[r2SCAN+rVV10] Ag4HgCl7 in P-1: average Bader volume of Ag = 18.3 Å³, average Bader volume of Hg = 21.8 Å³, average Bader volume of Cl = 25.6 Å³
[r2SCAN meta-GGA] Y2RhCu2 in C2/m: average Bader volume of Y = 16.4 Å³, average Bader volume of Rh = 24.1 Å³, average Bader volume of Cu = 20.6 Å³